Within r2SCAN meta-GGA, GaIrCoZr [F-43m] is found to have a convex hull distance ΔE_hull of 35 meV atom⁻¹, an energy of cohesion of 5.76 eV atom⁻¹, a density of states at the Fermi level of 0.29 per eV per atom, a bare Sommerfeld coefficient of 2.76 mJ/(mol K²), a density ρ of 11.33 g/cm^3 and a formation energy E_f calculated with spin–orbit coupling (SOC) of -0.656 eV atom⁻¹.
IrNi3Ag4 [R3m] was studied in PBEsol+DMFT, where its Sommerfeld coefficient γ equals 49.968 mJ/(mol K²).